DFT results

r2SCANh gives 2H-LiNbS₂ (P6₃/mmc, No. 194) a unit cell volume of 125.8 Å³ and a number of atoms in the cell of 8.

revPBE+D3 gives MoI2 (Cmce) a conventional cell volume (Z = 24) of 2363 Å³.

r2SCAN+rVV10 gives Hf₂TiC₂Cl₂ (R-3m, No. 166) a unit cell volume (hexagonal axes) of 324.0 Å³ and a number of formula units Z of 3.

PBE predicts that cubic ScN has a unit cell volume of 92.20 Å³ and a number of formula units Z of 4.

r2SCAN predicts that In₂Ti₄V₂N₅ (P-3m1, No. 164) has a unit cell volume (Z = 1) of 151.3 Å³.

PET-OMat-S (machine-learned potential) predicts that Mg₂RhAu₄ (I4/mmm, No. 139) has a unit-cell volume of 259.1 Å³, a number of formula units Z of 2 and a volume per atom of 18.50 Å³.

r2SCAN gives Ga₂AlNAs₂ (I-4m2, No. 119) a volume of the unit cell (12 atoms) of 221.3 Å³.

PET-OMAD-S+D3(BJ) (machine-learned potential) predicts that AlGaN₂ (R3m, No. 160) has a unit cell volume (hexagonal axes) of 257.9 Å³ and a number of formula units Z of 6.

r2SCAN predicts that RbCuSb₂Se₄·H₂O (Pnma, No. 62) has a unit cell volume (Z = 4) of 976.8 Å³.

r2SCAN gives NaCdAs (Pnma, No. 62) a conventional cell volume (Z = 4) of 271.8 Å³ and a volume per atom of 22.65 Å³.

PBE predicts that fluorite-type CoSi2 (Fm-3m) has a cell volume (Z = 4) of 153.8 Å³.

BLYP gives roquesite (CuInS₂) a volume of the conventional unit cell (16 atoms) of 372.5 Å³.

r2SCAN gives Hf₅Pd₃ (P6₃/mcm, No. 193) a volume of the unit cell of 309.3 Å³ and a number of formula units Z of 2.

r2SCAN gives Ni₂Cu₄₉Ge₆ (C2/m, No. 12) a unit-cell volume (114 atoms) of 1340 Å³ and a volume per atom of 11.75 Å³.

PET-OMat-S (machine-learned potential) predicts that Mo₃IrN (Pm-3m, No. 221) has a unit cell volume (5 atoms) of 67.81 Å³.

MACE-MPA-0 (machine-learned potential) predicts that BeFeCo₂ (Fm-3m, No. 225) has a conventional cell volume (16 atoms) of 165.6 Å³ and a volume per atom of 10.35 Å³.